Computed values

Cd5 Mg1 Se3 Te3 (P3m1) | PBEsol | cell volume V 369.7 Å³ | number of formula units Z 1
Ag6 N2 O6 S1 Se1 (R3) | PBE0+SOC | cell volume V (hexagonal axes) 731.7 Å³ | number of formula units Z 3 | volume per atom 15.24 Å³
Sn2SSe3 (C2/m) | PBE+D3(BJ) | cell volume V 596.3 Å³ | number of formula units Z 4
LiPd2Sn (Fm-3m) | r2SCAN | cell volume V (Z = 4) 249.4 Å³
silicon carbide (SiC) (P3m1) | r2SCAN+rVV10 | cell volume V 65.12 Å³ | number of atoms in the cell 6
Ta3Nb3Pt2 (R32) | r2SCAN | cell volume V (hexagonal axes) 414.5 Å³ | number of formula units Z 3 | volume per atom 17.27 Å³
O5 Pb1 Sr1 Zr1 (P-1) | r2SCAN | cell volume V (16 atoms) 246.1 Å³
ordered YSc0.5Al0.5N2 (C2/m) | PBEsol | cell volume V 193.1 Å³ | number of atoms in the cell 16
L12 Pd3Cu | HSE06 | cell volume V 56.95 Å³ | number of formula units Z 1 | volume per atom 14.24 Å³
Os1 P2 Pd1 Se2 (P21) | PBEsol | cell volume V (12 atoms) 199.9 Å³ | volume per atom 16.66 Å³
C1 Cd3 Ga1 (Pm-3m) | PET-OMat-S (machine-learned potential) | cell volume V 102.1 Å³ | number of formula units Z 1
Cr1 Hf4 N6 Nb1 (Amm2) | PBEsol (remark: doubtful: two programs disagree under PBEsol) | cell volume V 263.6 Å³ | number of formula units Z 2 | volume per atom 10.98 Å³